Simulation summary

formula & space group & system & functional & HSE06+MBD lattice energy [kJ mol⁻¹] \\
\hline
As$_4$S$_3$ & #11 & scheme: MBD, parts: molecules & HSE06+MBD (on r²SCAN+rVV10's structures) & 75.1 \\